{"compound": "Al3 As5 Ga2", "space_group": "Cm, no. 8", "system": "uniaxially strained by -2.4% along [100]", "method": "HSE03", "cell volume per atom [Å³/atom]": 22.7}
{"compound": "Cu1 Pd3 Zn2", "space_group": "P4/mmm, no. 123", "method": "MACE-MPA-0 (machine-learned potential)", "cell volume per atom [Å³/atom]": 14.2}